Simulation summary

- Hf3Ta5V4 [I4mm]: DFT (PBEsol) cell volume V (24 atoms) 410.1 Å³, volume per atom 17.09 Å³
- CuTeSeCl [P21/c]: r2SCAN+D4 cell volume V 405.0 Å³, number of atoms in the cell 16